First-principles data

When Mn2TiS6 in #164 is calculated with HSE06, the calculated Eg^dir is 0.98 eV.

When Cs6H5I in #12 is calculated with r²SCAN+rVV10, the calculated Eg^dir is 3.27 eV and the calculated band gap in the presence of spin-orbit coupling is 3.25 eV.

When CsK2In3Br6 in C2/m is calculated with HSE06, the calculated Eg^dir is 3.40 eV and the calculated band gap in the presence of spin-orbit coupling is 3.08 eV.

We ran HSE06 on V3Ga in #225 and found that its calculated Eg^dir is 0.79 eV.